DFT results

- tetragonal C₁₀H₆CaN₄O₄ [I4₁/amd, No. 141], holes in the valence band: r2SCAN with spin–orbit coupling (remark: The holes are so heavy that they may hop rather than move in bands, which the calculation assumes) S (300 K, doping 1e+18 cm⁻³) 761 uV/K, S (300 K, doping 1e+19 cm⁻³) 563 uV/K, S (300 K, doping 1e+20 cm⁻³) 364 uV/K, S (300 K, doping 1e+21 cm⁻³) 160 uV/K
- triclinic V₃BiSr₂O₁₁ [P1̄, No. 2], holes in the valence band: r2SCAN with spin–orbit coupling (remark: The holes are so heavy that they may hop rather than move in bands, which the calculation assumes) S (300 K, doping 1e+18 cm⁻³) 680 uV/K, S (300 K, doping 1e+19 cm⁻³) 481 uV/K, S (300 K, doping 1e+20 cm⁻³) 284 uV/K, S (300 K, doping 1e+21 cm⁻³) 88 uV/K
- orthorhombic SnMgCa [Pnma, No. 62], holes in the valence band: HSE06 with spin–orbit coupling S (300 K, doping 1e+18 cm⁻³) -33 uV/K, S (300 K, doping 1e+19 cm⁻³) -26 uV/K, S (300 K, doping 1e+20 cm⁻³) 39 uV/K, S (300 K, doping 1e+21 cm⁻³) 22 uV/K
- tetragonal CaSr₄O₅ [I4/m, No. 87], electron carriers: HSE06 with spin–orbit coupling S (300 K, doping 1e+18 cm⁻³) -518 uV/K, S (300 K, doping 1e+19 cm⁻³) -322 uV/K, S (300 K, doping 1e+20 cm⁻³) -142 uV/K, S (300 K, doping 1e+21 cm⁻³) -36 uV/K
- cubic Be₄TeO₇ [F4̄3m, No. 216], holes in the valence band: r2SCAN with spin–orbit coupling S (300 K, doping 1e+18 cm⁻³) 735 uV/K, S (300 K, doping 1e+19 cm⁻³) 537 uV/K, S (300 K, doping 1e+20 cm⁻³) 341 uV/K, S (300 K, doping 1e+21 cm⁻³) 162 uV/K
- LiMg2Ga [Fm-3m], holes: HSE06 with spin–orbit coupling S (300 K, doping 1e+18 cm⁻³) -4 uV/K, S (300 K, doping 1e+19 cm⁻³) -4 uV/K, S (300 K, doping 1e+20 cm⁻³) -3 uV/K, S (300 K, doping 1e+21 cm⁻³) 2 uV/K
- Cs2Hg3S4 [Ibam], electrons: r2SCAN with spin–orbit coupling S (300 K, doping 1e+18 cm⁻³) -351 uV/K, S (300 K, doping 1e+19 cm⁻³) -167 uV/K, S (300 K, doping 1e+20 cm⁻³) -48 uV/K
- TeO2 [Ima2], holes: HSE06 with spin–orbit coupling S (300 K, doping 1e+18 cm⁻³) 659 uV/K, S (300 K, doping 1e+19 cm⁻³) 461 uV/K, S (300 K, doping 1e+20 cm⁻³) 266 uV/K, S (300 K, doping 1e+21 cm⁻³) 102 uV/K
- witherite (BaCO₃), electron carriers: r2SCAN with spin–orbit coupling S (300 K, doping 1e+18 cm⁻³) -484 uV/K, S (300 K, doping 1e+19 cm⁻³) -288 uV/K, S (300 K, doping 1e+20 cm⁻³) -116 uV/K, S (300 K, doping 1e+21 cm⁻³) -30 uV/K
- BaZn(CO3)F2 [P63/m], holes: r2SCAN with spin–orbit coupling (remark: The holes are so heavy that they may hop rather than move in bands, which the calculation assumes) S (300 K, doping 1e+18 cm⁻³) 866 uV/K, S (300 K, doping 1e+19 cm⁻³) 668 uV/K, S (300 K, doping 1e+20 cm⁻³) 469 uV/K, S (300 K, doping 1e+21 cm⁻³) 267 uV/K
- CsTcO4 [Pnma], holes: r2SCAN with spin–orbit coupling (remark: The holes are so heavy that they may hop rather than move in bands, which the calculation assumes) S (300 K, doping 1e+18 cm⁻³) 800 uV/K, S (300 K, doping 1e+19 cm⁻³) 602 uV/K, S (300 K, doping 1e+20 cm⁻³) 404 uV/K, S (300 K, doping 1e+21 cm⁻³) 211 uV/K
- orthorhombic BiLaO₃ [Pnma, No. 62], holes in the valence band: HSE06 with spin–orbit coupling S (300 K, doping 1e+18 cm⁻³) 524 uV/K, S (300 K, doping 1e+19 cm⁻³) 327 uV/K, S (300 K, doping 1e+20 cm⁻³) 147 uV/K, S (300 K, doping 1e+21 cm⁻³) 39 uV/K
- triclinic ScNH₃Cl₃ [P1̄, No. 2], holes in the valence band: r2SCAN with spin–orbit coupling S (300 K, doping 1e+18 cm⁻³) 634 uV/K, S (300 K, doping 1e+19 cm⁻³) 436 uV/K, S (300 K, doping 1e+20 cm⁻³) 242 uV/K, S (300 K, doping 1e+21 cm⁻³) 84 uV/K
- Al₂CaO₄-II, holes in the valence band: r2SCAN with spin–orbit coupling (remark: The holes are so heavy that they may hop rather than move in bands, which the calculation assumes) S (300 K, doping 1e+18 cm⁻³) 775 uV/K, S (300 K, doping 1e+19 cm⁻³) 577 uV/K, S (300 K, doping 1e+20 cm⁻³) 378 uV/K, S (300 K, doping 1e+21 cm⁻³) 173 uV/K
- rhombohedral DyKS₂ [R3̄m, No. 166], holes in the valence band: HSE S (300 K, doping 1e+18 cm⁻³) 558 uV/K, S (300 K, doping 1e+19 cm⁻³) 362 uV/K, S (300 K, doping 1e+20 cm⁻³) 178 uV/K, S (300 K, doping 1e+21 cm⁻³) 42 uV/K
- Tl3AsO4 [P63], holes: HSE06 with spin–orbit coupling S (300 K, doping 1e+18 cm⁻³) 650 uV/K, S (300 K, doping 1e+19 cm⁻³) 451 uV/K, S (300 K, doping 1e+20 cm⁻³) 254 uV/K, S (300 K, doping 1e+21 cm⁻³) 72 uV/K
- luzonite-type GaIn₃As₄ [P4̄3m, No. 215], holes in the valence band: HSE06 with spin–orbit coupling S (300 K, doping 1e+18 cm⁻³) 448 uV/K, S (300 K, doping 1e+19 cm⁻³) 256 uV/K, S (300 K, doping 1e+20 cm⁻³) 101 uV/K, S (300 K, doping 1e+21 cm⁻³) 38 uV/K
- rhombohedral SiAs₂Te₄ [R3̄m, No. 166], electron carriers: HSE06 with spin–orbit coupling S (300 K, doping 1e+19 cm⁻³) -192 uV/K, S (300 K, doping 1e+20 cm⁻³) -89 uV/K, S (300 K, doping 1e+21 cm⁻³) -55 uV/K
- cubic AlGa₃N₄ [P4̄3m, No. 215], holes in the valence band: HSE06 with spin–orbit coupling S (300 K, doping 1e+18 cm⁻³) 668 uV/K, S (300 K, doping 1e+19 cm⁻³) 469 uV/K, S (300 K, doping 1e+20 cm⁻³) 274 uV/K, S (300 K, doping 1e+21 cm⁻³) 101 uV/K
- CaMoO4 [I41/amd], electrons: r2SCAN with spin–orbit coupling S (300 K, doping 1e+18 cm⁻³) -520 uV/K, S (300 K, doping 1e+19 cm⁻³) -323 uV/K, S (300 K, doping 1e+20 cm⁻³) -144 uV/K, S (300 K, doping 1e+21 cm⁻³) -38 uV/K
- BaSrMgAsP [Cmc21], holes: r2SCAN with spin–orbit coupling S (300 K, doping 1e+18 cm⁻³) 476 uV/K, S (300 K, doping 1e+19 cm⁻³) 285 uV/K, S (300 K, doping 1e+20 cm⁻³) 136 uV/K, S (300 K, doping 1e+21 cm⁻³) 42 uV/K
- monoclinic GaLiCl₄ [P2₁/c, No. 14], electron carriers: HSE06 with spin–orbit coupling S (300 K, doping 1e+18 cm⁻³) -434 uV/K, S (300 K, doping 1e+19 cm⁻³) -241 uV/K, S (300 K, doping 1e+20 cm⁻³) -86 uV/K, S (300 K, doping 1e+21 cm⁻³) -21 uV/K
- rhombohedral LaGa₃B₄O₁₂ [R32, No. 155], electron carriers: r2SCAN with spin–orbit coupling S (300 K, doping 1e+18 cm⁻³) -615 uV/K, S (300 K, doping 1e+19 cm⁻³) -418 uV/K, S (300 K, doping 1e+20 cm⁻³) -228 uV/K, S (300 K, doping 1e+21 cm⁻³) -72 uV/K
- cubic TlNaCs₂F₆ [Fm3̄m, No. 225], holes in the valence band: HSE06 with spin–orbit coupling (remark: The holes are so heavy that they may hop rather than move in bands, which the calculation assumes) S (300 K, doping 1e+18 cm⁻³) 836 uV/K, S (300 K, doping 1e+19 cm⁻³) 638 uV/K, S (300 K, doping 1e+20 cm⁻³) 440 uV/K, S (300 K, doping 1e+21 cm⁻³) 240 uV/K
- 1T-ZrS2 [P-3m1], holes: r2SCAN with spin–orbit coupling (remark: The undoped crystal's own electrons and holes change the coefficient by 10 μV/K or more up to 10¹⁸ per cm³ at 900 K, and the second set's often at heavier doping and lower temperature too. Those values hang on the gap, and on giving electrons and holes the same relaxation time. r2SCAN usually makes a gap too narrow. HSE06 gives these bands a gap of 1.66 eV) S (300 K, doping 1e+18 cm⁻³) 582 uV/K, S (300 K, doping 1e+19 cm⁻³) 383 uV/K, S (300 K, doping 1e+20 cm⁻³) 185 uV/K, S (300 K, doping 1e+21 cm⁻³) 43 uV/K
- monoclinic AuAsO₄ [C2/c, No. 15], electron carriers: r2SCAN with spin–orbit coupling S (300 K, doping 1e+18 cm⁻³) -710 uV/K, S (300 K, doping 1e+19 cm⁻³) -512 uV/K, S (300 K, doping 1e+20 cm⁻³) -319 uV/K, S (300 K, doping 1e+21 cm⁻³) -155 uV/K
- triclinic AuPb₂I₇ [P1̄, No. 2], holes in the valence band: r2SCAN with spin–orbit coupling (remark: The undoped crystal's own electrons and holes change the coefficient by 10 μV/K or more up to 10¹⁸ per cm³ at 600 K and up to 10¹⁹ at 900 K, and the second set's often at heavier doping and lower temperature too. Those values, of which some even have their sign reversed, hang on the gap, and on giving electrons and holes the same relaxation time. r2SCAN usually makes a gap too narrow. HSE06 gives these bands a gap of 1.29 eV) S (300 K, doping 1e+18 cm⁻³) 625 uV/K, S (300 K, doping 1e+19 cm⁻³) 428 uV/K, S (300 K, doping 1e+20 cm⁻³) 239 uV/K, S (300 K, doping 1e+21 cm⁻³) 96 uV/K
- tetragonal SrN₂H₄ [I4₁/amd, No. 141], electron carriers: r2SCAN with spin–orbit coupling S (300 K, doping 1e+18 cm⁻³) -396 uV/K, S (300 K, doping 1e+19 cm⁻³) -206 uV/K, S (300 K, doping 1e+20 cm⁻³) -65 uV/K
- cubic PtAs₂ [Pa3̄, No. 205], holes in the valence band: HSE06 with spin–orbit coupling S (300 K, doping 1e+18 cm⁻³) 519 uV/K, S (300 K, doping 1e+19 cm⁻³) 323 uV/K, S (300 K, doping 1e+20 cm⁻³) 143 uV/K, S (300 K, doping 1e+21 cm⁻³) 48 uV/K
- rhombohedral SmRbSe₂ [R3̄m, No. 166], holes in the valence band: HSE S (300 K, doping 1e+18 cm⁻³) 537 uV/K, S (300 K, doping 1e+19 cm⁻³) 340 uV/K, S (300 K, doping 1e+20 cm⁻³) 159 uV/K, S (300 K, doping 1e+21 cm⁻³) 35 uV/K
- La4NiO8 [Cmmm], holes: HSE06 with spin–orbit coupling S (300 K, doping 1e+18 cm⁻³) 715 uV/K, S (300 K, doping 1e+19 cm⁻³) 517 uV/K, S (300 K, doping 1e+20 cm⁻³) 320 uV/K, S (300 K, doping 1e+21 cm⁻³) 134 uV/K
- orthorhombic Ga₅P₃Se₃ [Pmm2, No. 25], electron carriers: HSE06 with spin–orbit coupling S (300 K, doping 1e+18 cm⁻³) -316 uV/K, S (300 K, doping 1e+19 cm⁻³) -145 uV/K, S (300 K, doping 1e+20 cm⁻³) -74 uV/K, S (300 K, doping 1e+21 cm⁻³) -43 uV/K